AsPS3 in R3m by r2SCAN+rVV10 with independent particles and HSE06's gap, at long wavelengths → long-wavelength birefringence in the independent-particle approximation 0.890, index of refraction n(λ → ∞) at the independent-particle level 4.94
tetragonal CsSnI3 by r2SCAN+rVV10 with independent particles and HSE06's gap, at long wavelengths → long-wavelength birefringence in the independent-particle approximation 0.244, index of refraction n(λ → ∞) at the independent-particle level 2.67
In1 P1 by r2SCAN+rVV10 with independent particles and G0W0's gap, at long wavelengths → long-wavelength birefringence in the independent-particle approximation 0.000, index of refraction n(λ → ∞) at the independent-particle level 3.01; vs expt.: refractive index = 3.17 (at 1500 nm)
S4 Se2 W3 in P-62m by r2SCAN+rVV10 with independent particles and HSE06's gap, at long wavelengths → long-wavelength birefringence in the independent-particle approximation 0.713, index of refraction n(λ → ∞) at the independent-particle level 3.15